Simulation summary

formula, symmetry, case, method, result
1T-TiSe2, P-3m1, "sheet, 1 layer", LDA, cleavage energy 0.3 J/m2
Tl₂PbO₂, Pna2₁, -, r²SCAN+rVV10, formation energy per atom -0.9 eV per atom
BaCaSe, P4/nmm, -, r2SCAN, mean atomic volume 40 Å3/atom
ZrCO₄, I4₁/amd, -, LDA, direction-averaged hole mass mh (harmonic mean) 2.123 m0; shear modulus (VRH average) 120.3 GPa; Hill Young's modulus EH 309.0 GPa; C11 438.1 GPa; C12 31.87 GPa
NaBaFeH₇, Pmn2₁, -, r2SCAN, theoretical minimum direct energy gap 2.18 eV
YCrS₃, Pnma, -, r2SCAN, theoretical minimum direct energy gap 0.87 eV
LaAgAs₂, P4/nmm, -, r²SCAN+rVV10, mean atomic volume 22 Å3/atom
CaIn₂Sn, P4/mmm, -, r2SCAN, theoretical band-gap energy 0.0 eV
NaLaNiRhO6, Cm, -, r2SCAN, theoretical minimum direct energy gap 0.21 eV
SiI, P63/mmc, -, r2SCAN, DOS effective mass of electrons mde 0.54 m0; effective electron mass mn* in the direction of lowest mass 0.25 m0; heaviest principal electron mass 0.92 m0; vertical energy gap from the conduction band edge to the next band up 0.11 eV; hole density-of-states effective mass 1.45 m0; minimum eigenvalue of the hole effective-mass tensor 0.82 m0
Y2Mo3Sn4, Immm, -, r2SCAN, D_calc 7.60 g/cm³; formation energy with respect to competing phases 141 meV/atom; E_coh 4.53 eV per atom; electronic DOS g(EF) 0.66 per eV per atom
LaTaON2, Cc, -, r2SCAN, formation energy per atom -2.2 eV per atom
LiMgHfH5, R3m, -, r2SCAN, D_calc 4.82 g/cm³; formation energy with respect to competing phases 55 meV/atom; E_coh 3.04 eV per atom; electronic DOS g(EF) 0.09 per eV per atom
hexagonal diamond Si, P63/mmc, "+3% biaxial strain in the (0001) plane, other dimensions held", spline MEAM (force field), E_strain 27.96 meV/atom; direction-averaged in-plane stress σip (positive for tension) 7.183 GPa
LiZrPt₂, Fm-3m, -, r2SCAN, D_calc 12.46 g/cm³; formation energy with respect to competing phases 44 meV/atom; E_coh 5.60 eV per atom; electronic DOS g(EF) 0.46 per eV per atom
RbAlGe₂O₆, C2/m, -, r²SCAN+rVV10, bulk modulus B0 79 GPa